DFT results

## tetragonal MoNbO$_{5}$ (space group P4/nmm)
mBEEF results
unit cell volume: 201.0 Å³
number of atoms in the cell: 14

## cubic magnesium oxide (space group Fm$\bar{3}$m)
PW91 results
unit cell volume: 78.30 Å³
number of atoms in the cell: 8

## monoclinic CdK$_{3}$B$_{5}$O$_{10}$ (space group P2$_{1}$/c)
LAK results
unit cell volume (Z = 4): 1021 Å³
volume per atom: 13.44 Å³

## orthorhombic MgBaS$_{2}$ (space group Pnma)
r²SCAN results
cell volume (16 atoms): 422.5 Å³